First-principles data

tetragonal perovskite SrZrO₃, samarium incorporated on the strontium sublattice by HSE (remark: The perfect crystal gains by a distortion that a defect or a carrier set off in another calculation, so it is probably unstable at 0 K, and these numbers are for the undistorted form; 4f levels left out) → transition level above valence band (+1/0) 5.22 eV, transition level below conduction band (+1/0) 0.00 eV
alpha-Al₂O₃, zinc–zinc defect pair (Zn_{Al}–Zn_{Al}) by HSE → transition level above valence band (-1/-2) 1.72 eV, transition level below conduction band (-1/-2) 6.38 eV